Q: What does DFT-r2SCAN give for RbCuF6 (R-3, No. 148) (remark: doubtful: two programs disagree under PBEsol)?
A: The mean electron effective mass is 4.98 electron masses.

Q: What does DFT-r2SCAN give for Fe5Co6Ir (Cmmm)?
A: The mean Bader charge (Fe) is 0.32 e, the mean Bader charge (Co) is -0.10 e and the mean Bader charge (Ir) is -1.00 e.

Task: estimate the DFT-r2SCAN result for La2VPt3Ge4 (P-4m2).
Answer: resistivity times mean free path along worst axis 175 ×10⁻¹⁶ Ω m²

Q: What does r2SCAN + spin-orbit coupling give for SbS2 (C2/m, No. 12) (remark: The undoped crystal's own electrons and holes change the coefficient by 10 μV/K or more up to 10¹⁹ per cm³ at 900 K, and the second set's often at heavier doping and lower temperature too. Those values hang on the gap, and on giving electrons and holes the same relaxation time. r2SCAN usually makes a gap too narrow. HSE06 gives these bands a gap of 1.34 eV)?
A: The undoped conductivity over relaxation time (best conducting, 600 K) is 0.0022 ×10¹⁸ per Ω m s, the undoped conductivity over relaxation time (best conducting, 900 K) is 0.10 ×10¹⁸ per Ω m s, the undoped conductivity over relaxation time (second, 600 K) is 0.0010 ×10¹⁸ per Ω m s, the undoped conductivity over relaxation time (second, 900 K) is 0.040 ×10¹⁸ per Ω m s, the undoped conductivity over relaxation time (third, 600 K) is 0.00087 ×10¹⁸ per Ω m s and the undoped conductivity over relaxation time (third, 900 K) is 0.032 ×10¹⁸ per Ω m s.